Simulation summary

With r²SCAN+rVV10, we obtain for K4ThPu3S8 in R-3m a magnetic moment per formula unit of 16.0 μB.
With r²SCAN, we obtain for N2 Po1 Zr2 in I4/mmm a net moment m per formula unit of 0.00 μ_B.
Calculations on A15 Nb3Ge with r²SCAN (remark: the magnetic order is undecided) yield a net moment m per formula unit of 0.51 μ_B.
With r²SCAN, we obtain for H5 Lu1 Ru1 Sr1 in Imm2 a magnetic moment of 0.00 μB per formula unit.